Computed values

We ran r²SCAN on hexagonal GaNi7 [P-6m2] and found that its Ni 3d PDOS at E_F (states/eV/Ni atom) is 1.39, its Ga 4s PDOS at E_F (states/eV/Ga atom) is 0.084 and its Ga 4p PDOS at E_F (states/eV/Ga atom) is 0.23.

We ran r²SCAN on CaAg8 [I4/mmm] and found that its Ca 3d PDOS at E_F (states/eV/Ca atom) is 0.43 and its Ag 4d PDOS at E_F (states/eV/Ag atom) is 0.044.

When orthorhombic ZnPt2Co [Cmmm] is calculated with r²SCAN, the Co 3d PDOS at E_F (states/eV/Co atom) is 0.78, the Pt 5d PDOS at E_F (states/eV/Pt atom) is 0.22 and the Zn 3d PDOS at E_F (states/eV/Zn atom) is 0.009.

We ran r²SCAN on triclinic IrAgO4 [P-1] and found that its Ag 4d PDOS at E_F (states/eV/Ag atom) is 0.15, its Ir 5d PDOS at E_F (states/eV/Ir atom) is 0.60 and its O 2p PDOS at E_F (states/eV/O atom) is 0.21.

We ran r²SCAN on Sc2V4Si5 [Ibam] and found that its Sc 3d PDOS at E_F (states/eV/Sc atom) is 0.18, its V 3d PDOS at E_F (states/eV/V atom) is 0.45 and its Si 3p PDOS at E_F (states/eV/Si atom) is 0.032.

We ran r²SCAN on tetragonal Sn4CuPd3Ba2 [P-4m2] and found that its Ba 5d PDOS at E_F (states/eV/Ba atom) is 0.55, its Pd 4d PDOS at E_F (states/eV/Pd atom) is 0.25, its Cu 3d PDOS at E_F (states/eV/Cu atom) is 0.13, its Sn 5s PDOS at E_F (states/eV/Sn atom) is 0.047 and its Sn 5p PDOS at E_F (states/eV/Sn atom) is 0.62.

We ran r²SCAN on orthorhombic IrNbB3 [Cmcm] and found that its Nb 4d PDOS at E_F (states/eV/Nb atom) is 0.60, its Ir 5d PDOS at E_F (states/eV/Ir atom) is 0.35 and its B 2p PDOS at E_F (states/eV/B atom) is 0.078.

We ran r²SCAN on Th2PbC [R-3m] and found that its Th 6d PDOS at E_F (states/eV/Th atom) is 0.48, its Th 5f PDOS at E_F (states/eV/Th atom) is 0.23, its Pb 6s PDOS at E_F (states/eV/Pb atom) is 0.013, its Pb 6p PDOS at E_F (states/eV/Pb atom) is 0.40 and its C 2p PDOS at E_F (states/eV/C atom) is 0.066.

When orthorhombic Cu6Mg6Y [Immm] is calculated with r²SCAN, the Y 4d PDOS at E_F (states/eV/Y atom) is 1.47 and the Cu 3d PDOS at E_F (states/eV/Cu atom) is 0.087.

When tetragonal GaPt5Y2 [I4mm] is calculated with r²SCAN, the Y 4d PDOS at E_F (states/eV/Y atom) is 0.21, the Pt 5d PDOS at E_F (states/eV/Pt atom) is 0.17, the Ga 4s PDOS at E_F (states/eV/Ga atom) is 0.13 and the Ga 4p PDOS at E_F (states/eV/Ga atom) is 0.33.

When rhombohedral Ni17Sc2 [R-3m] is calculated with r²SCAN, the Sc 3d PDOS at E_F (states/eV/Sc atom) is 0.27 and the Ni 3d PDOS at E_F (states/eV/Ni atom) is 1.08.

We ran r²SCAN on monoclinic AgCu3Ca3 [C2/m] and found that its Ca 3d PDOS at E_F (states/eV/Ca atom) is 0.46, its Cu 3d PDOS at E_F (states/eV/Cu atom) is 0.062 and its Ag 4d PDOS at E_F (states/eV/Ag atom) is 0.035.